Simulation summary

DFT-r2SCAN gives distrontium cerate (Pbam, orthorhombic) a conduction-band effective mass of 32.00 m_0.

DFT-HSE06 predicts that Sr<sub>2</sub>CsCl<sub>5</sub> (Immm, orthorhombic) has a calculated band gap of 6.20 eV.

DFT-r2SCAN gives BiLi<sub>2</sub>SbS<sub>2</sub>Cl<sub>4</sub> (Amm2, orthorhombic) a hole effective mass m<sub>h</sub>* harmonically averaged over directions of 2.039 m_0.

HSE06+D3 gives ZnInAsSe (R3m) a calculated band gap of 1.11 eV.